r2SCAN gives rhombohedral Hf3NbC4 (space group R-3m, No. 166) a cell volume V (hexagonal axes) of 291.6 Å³ and a number of formula units Z of 3.
r2SCAN gives Ba2CoIr3As4 (space group C222) a cell volume V (Z = 2) of 423.0 Å³ and a volume per atom of 21.15 Å³.
r2SCAN gives hexagonal LaRh3Ga2 (space group P6/mmm, No. 191) a cell volume V of 104.9 Å³ and a number of atoms in the cell of 6.
r2SCAN predicts that monoclinic NaPdF5 (space group C2/c, No. 15) has a cell volume V of 394.8 Å³ and a number of atoms in the cell of 28.
r2SCAN predicts that monoclinic MgCd5S6 (space group Cm, No. 8) has a cell volume V of 597.7 Å³, a number of formula units Z of 2 and a volume per atom of 24.90 Å³.
r2SCAN gives hexagonal Na6ZnSe4 (space group P6_3mc, No. 186) a cell volume V of 530.6 Å³, a number of atoms in the cell of 22 and a volume per atom of 24.12 Å³.
PET-OMat-S (machine-learned potential) gives Ti2HfCN2 (space group I4/mmm) a cell volume V of 128.2 Å³ and a number of atoms in the cell of 12.
optPBE-vdW gives orthorhombic IrCoZn6 (space group Pmm2, No. 25) a cell volume V (Z = 1) of 111.0 Å³ and a volume per atom of 13.87 Å³.